Computed values

* orthorhombic Pt2Te (Cmcm): r2SCAN+D4 bulk elastic modulus 55 GPa
* tetragonal ScInN2 (P4mm): GGA-PBEsol elastic tensor component C13 129.8 GPa, elastic tensor component C33 314.1 GPa, elastic tensor component C44 133.4 GPa, Poisson's ratio from the Hill-averaged bulk and shear moduli 0.241, vL (polycrystal) 7.372 km s⁻¹, vt (polycrystal) 4.306 km s⁻¹
* cubic FrKGaAgCl6 (F-43m), on the lattice of FrKScAgCl6: r2SCAN meta-GGA median optical excitation energy 9.182 eV
* orthorhombic YMg5Pd (Cmcm): r2SCAN meta-GGA G 23.2 GPa, elastic modulus (E) 60.7 GPa, Poisson coefficient 0.31, theoretical density 3.41 g/cm³, incompressibility K 51.8 GPa, universal anisotropy index A^U 2.7